DFT results

HSE06 gives a Zr–H defect pair (Zr(Al)–H(i)) in α-Al2O3 (remark: shallow levels aren't counted) a maximum stable defect charge q of 2 e and a lower limit of the stable charge-state range of -2 e.